Within r²SCAN, KTiIO₆ (space group P312) is found to have a density of states effective mass for electrons of 1.3 m_e, a conduction-band effective DOS at 300 K of 3.7e+19 cm^-3, an energy offset of the second conduction band from the first of 1.48 eV, a mh* of 7.9 m_e, a mdh* of 15 m_e and a Nv at 300 K of 1.4e+21 cm^-3.
Within r2SCAN+U+rVV10, CsTl₂MnCl₅ (space group I4/mcm) is found to have a density of states effective mass for electrons of 0.84 m_e, a conduction-band effective DOS at 300 K of 1.9e+19 cm^-3, an energy offset of the next same-spin conduction band of 0.25 eV, a mh* of 1.4 m_e, a mdh* of 4.7 m_e and a Nv at 300 K of 2.6e+20 cm^-3.
K₃TaS₄ (space group Pnma) was studied in r2SCAN+rVV10, where its density of states effective mass for electrons equals 3.1 m_e, its conduction-band effective DOS at 300 K equals 1.4e+20 cm^-3, its energy offset of the second conduction band from the first equals 0.00 eV, its mh* equals 2.5 m_e, its mdh* equals 2.3 m_e and its Nv at 300 K equals 8.7e+19 cm^-3.
Within r2SCAN+rVV10, K₂SrThSe₄ (space group P2/m) is found to have a density of states effective mass for electrons of 1.0 m_e, a conduction-band effective DOS at 300 K of 2.5e+19 cm^-3, an energy offset of the second conduction band from the first of 0.79 eV, a mh* of 1.1 m_e, a mdh* of 1.7 m_e and a Nv at 300 K of 5.3e+19 cm^-3.
CsZn4P3 (space group P4/mmm) was studied in r²SCAN, where its density of states effective mass for electrons equals 0.60 m_e, its conduction-band effective DOS at 300 K equals 1.2e+19 cm^-3, its energy offset of the second conduction band from the first equals 1.13 eV, its mh* equals 0.65 m_e, its mdh* equals 1.8 m_e and its Nv at 300 K equals 6.2e+19 cm^-3.
Within r²SCAN, Na3Bi2InS6 (space group C2/m) is found to have a density of states effective mass for electrons of 0.95 m_e, a conduction-band effective DOS at 300 K of 2.3e+19 cm^-3, an energy offset of the second conduction band from the first of 0.72 eV, a mh* of 0.87 m_e, a mdh* of 1.6 m_e and a Nv at 300 K of 5.1e+19 cm^-3.
Within r²SCAN, BaTaF7 (space group Pa-3) is found to have a density of states effective mass for electrons of 26 m_e, a conduction-band effective DOS at 300 K of 3.4e+21 cm^-3, an energy offset of the second conduction band from the first of 0.00 eV, a mdh* of 49 m_e, a Nv at 300 K of 8.5e+21 cm^-3 and a valence-band separation Ev1 − Ev2 of 0.00 eV.
AcSBr (space group P2₁/c) was studied in r2SCAN+rVV10, where its density of states effective mass for electrons equals 1.3 m_e, its conduction-band effective DOS at 300 K equals 3.5e+19 cm^-3, its energy offset of the second conduction band from the first equals 0.18 eV, its mh* equals 1.2 m_e, its mdh* equals 4.5 m_e and its Nv at 300 K equals 2.4e+20 cm^-3.
Within r²SCAN, Nb₂O₅ (space group P1̄) is found to have a density of states effective mass for electrons of 3.9 m_e, a conduction-band effective DOS at 300 K of 1.9e+20 cm^-3, an energy offset of the second conduction band from the first of 0.00 eV, a mh* of 10 m_e, a mdh* of 7.6 m_e and a Nv at 300 K of 5.3e+20 cm^-3.
Al₂TeSe₄ (space group I4/m) was studied in r2SCAN+rVV10, where its density of states effective mass for electrons equals 2.8 m_e, its conduction-band effective DOS at 300 K equals 1.2e+20 cm^-3, its energy offset of the second conduction band from the first equals 0.00 eV, its mh* equals 0.98 m_e, its mdh* equals 1.5 m_e and its Nv at 300 K equals 4.7e+19 cm^-3.
NiCo2O4 (space group Imma) was studied in r2SCAN+U, where its density of states effective mass for electrons equals 3.9 m_e, its conduction-band effective DOS at 300 K equals 1.9e+20 cm^-3, its energy offset of the next same-spin conduction band equals 0.01 eV, its mh* equals 6.1 m_e, its mdh* equals 8.6 m_e and its Nv at 300 K equals 6.4e+20 cm^-3.
Within r²SCAN, NaBi₃O₄Br₂ (space group Amm2) is found to have a density of states effective mass for electrons of 0.74 m_e, a conduction-band effective DOS at 300 K of 1.6e+19 cm^-3, an energy offset of the second conduction band from the first of 0.73 eV, a mh* of 2.1 m_e, a mdh* of 3.6 m_e and a Nv at 300 K of 1.7e+20 cm^-3.
RbAg₂PSe₂S₂ (space group C2) was studied in r2SCAN+rVV10, where its density of states effective mass for electrons equals 0.27 m_e, its conduction-band effective DOS at 300 K equals 3.5e+18 cm^-3, its energy offset of the second conduction band from the first equals 1.47 eV, its mh* equals 0.47 m_e, its mdh* equals 0.50 m_e and its Nv at 300 K equals 9e+18 cm^-3.
NaPa₂UO₈ (space group F222) was studied in r²SCAN, where its density of states effective mass for electrons equals 17 m_e, its conduction-band effective DOS at 300 K equals 1.8e+21 cm^-3, its energy offset of the next same-spin conduction band equals 0.00 eV, its energy offset to the CBM of the other spin channel equals 0.31 eV, its mh* equals 22 m_e and its mdh* equals 9.7 m_e.
RbKRuBr₆ (space group C2) was studied in r2SCAN+rVV10, where its density of states effective mass for electrons equals 13 m_e, its conduction-band effective DOS at 300 K equals 1.2e+21 cm^-3, its energy offset of the next same-spin conduction band equals 0.00 eV, its mdh* equals 16 m_e, its Nv at 300 K equals 1.6e+21 cm^-3 and its energy offset ΔE to the next same-spin valence band equals 0.50 eV.
Within r²SCAN, YMo₂SbO₉ (space group C2/c) is found to have a density of states effective mass for electrons of 3.4 m_e, a conduction-band effective DOS at 300 K of 1.5e+20 cm^-3, an energy offset of the second conduction band from the first of 0.03 eV, a mh* of 14 m_e, a mdh* of 9.1 m_e and a Nv at 300 K of 6.9e+20 cm^-3.
Mg₄B₂S₆O₂₅ (space group P3̄) was studied in r²SCAN, where its density of states effective mass for electrons equals 0.54 m_e, its conduction-band effective DOS at 300 K equals 1e+19 cm^-3, its energy offset of the second conduction band from the first equals 1.78 eV, its mh* equals 20 m_e, its mdh* equals 24 m_e and its Nv at 300 K equals 2.9e+21 cm^-3.
RbK₂TaTe₄ (space group I4̄2m) was studied in r2SCAN+rVV10, where its density of states effective mass for electrons equals 1.1 m_e, its conduction-band effective DOS at 300 K equals 3e+19 cm^-3, its energy offset of the second conduction band from the first equals 0.00 eV, its mh* equals 0.88 m_e, its mdh* equals 0.84 m_e and its Nv at 300 K equals 1.9e+19 cm^-3.
Within r²SCAN, Pb2TmSbO6 (space group C2/m) is found to have a density of states effective mass for electrons of 0.39 m_e, a conduction-band effective DOS at 300 K of 6.1e+18 cm^-3 and an energy offset of the second conduction band from the first of 1.33 eV.
MgVAsO₆ (space group P3̄1c) was studied in r²SCAN, where its density of states effective mass for electrons equals 1.9 m_e, its conduction-band effective DOS at 300 K equals 6.4e+19 cm^-3, its energy offset of the second conduction band from the first equals 0.00 eV, its mh* equals 2.4 m_e, its mdh* equals 8.9 m_e and its Nv at 300 K equals 6.6e+20 cm^-3.
BaV₂SiO₈ (space group C2/m) was studied in r²SCAN, where its density of states effective mass for electrons equals 4.0 m_e, its conduction-band effective DOS at 300 K equals 2e+20 cm^-3, its energy offset of the second conduction band from the first equals 0.14 eV, its mh* equals 2.7 m_e, its mdh* equals 4.0 m_e and its Nv at 300 K equals 2e+20 cm^-3.
Within r2SCAN+rVV10, BaAs₂Se₄ (space group Cc) is found to have a density of states effective mass for electrons of 3.2 m_e, a conduction-band effective DOS at 300 K of 1.4e+20 cm^-3, an energy offset of the second conduction band from the first of 0.10 eV, a mh* of 1.1 m_e, a mdh* of 1.2 m_e and a Nv at 300 K of 3.3e+19 cm^-3.
Sr₂Ta₂O₇ (space group Cmcm) was studied in r²SCAN, where its density of states effective mass for electrons equals 1.0 m_e, its conduction-band effective DOS at 300 K equals 2.6e+19 cm^-3, its energy offset of the second conduction band from the first equals 0.23 eV, its mh* equals 2.7 m_e, its mdh* equals 5.2 m_e and its Nv at 300 K equals 3e+20 cm^-3.
Cu2NiF6 (space group C2/m) was studied in r2SCAN+U, where its density of states effective mass for electrons equals 2.6 m_e, its conduction-band effective DOS at 300 K equals 1e+20 cm^-3, its energy offset of the next same-spin conduction band equals 0.32 eV, its energy offset to the CBM of the other spin channel equals 2.60 eV, its mh* equals 2.9 m_e and its mdh* equals 2.4 m_e.
KEu(SO₄)F (space group P1̄) was studied in r²SCAN, where its density of states effective mass for electrons equals 0.35 m_e, its conduction-band effective DOS at 300 K equals 5.2e+18 cm^-3, its energy offset of the next same-spin conduction band equals 1.14 eV, its energy offset to the CBM of the other spin channel equals 0.21 eV, its mdh* equals 32 m_e and its Nv at 300 K equals 4.5e+21 cm^-3.
Na₂WO₂F₄ (space group Pbcn) was studied in r²SCAN, where its density of states effective mass for electrons equals 16 m_e, its conduction-band effective DOS at 300 K equals 1.6e+21 cm^-3, its energy offset of the second conduction band from the first equals 0.00 eV, its mh* equals 20 m_e, its mdh* equals 14 m_e and its Nv at 300 K equals 1.4e+21 cm^-3.
Mg₂CdSnCl₈ (space group P2/m) was studied in r2SCAN+rVV10, where its density of states effective mass for electrons equals 1.0 m_e, its conduction-band effective DOS at 300 K equals 2.5e+19 cm^-3, its energy offset of the second conduction band from the first equals 0.71 eV, its mh* equals 1.1 m_e, its mdh* equals 2.4 m_e and its Nv at 300 K equals 9.3e+19 cm^-3.
Within r2SCAN+rVV10, DyErO₂Br₂ (space group P4mm) is found to have a density of states effective mass for electrons of 0.60 m_e, a conduction-band effective DOS at 300 K of 1.2e+19 cm^-3, an energy offset of the second conduction band from the first of 0.37 eV, a mh* of 1.6 m_e, a mdh* of 1.8 m_e and a Nv at 300 K of 5.8e+19 cm^-3.
Rb₂Cr₂O₇ (space group C2/c) was studied in r²SCAN, where its density of states effective mass for electrons equals 17 m_e, its conduction-band effective DOS at 300 K equals 1.8e+21 cm^-3, its energy offset of the second conduction band from the first equals 0.00 eV, its mh* equals 27 m_e, its mdh* equals 22 m_e and its Nv at 300 K equals 2.5e+21 cm^-3.
CsTl₂AcBr₆ (space group R3) was studied in r2SCAN+rVV10, where its density of states effective mass for electrons equals 4.0 m_e, its conduction-band effective DOS at 300 K equals 2e+20 cm^-3, its energy offset of the second conduction band from the first equals 0.16 eV, its mh* equals 1.5 m_e, its mdh* equals 1.4 m_e and its Nv at 300 K equals 3.9e+19 cm^-3.
ZnInVF₆ (space group C2) was studied in r2SCAN+U, where its density of states effective mass for electrons equals 10 m_e, its conduction-band effective DOS at 300 K equals 8.1e+20 cm^-3, its energy offset of the next same-spin conduction band equals 1.66 eV, its energy offset to the CBM of the other spin channel equals 1.30 eV, its mh* equals 5.2 m_e and its mdh* equals 4.4 m_e.
Within r2SCAN+U+rVV10, K4W2OCl10 (space group I4/mmm) is found to have a density of states effective mass for electrons of 8.7 m_e, a conduction-band effective DOS at 300 K of 6.4e+20 cm^-3, an energy offset of the next same-spin conduction band of 0.00 eV, a mh* of 1.4 m_e, a mdh* of 2.7 m_e and a Nv at 300 K of 1.1e+20 cm^-3.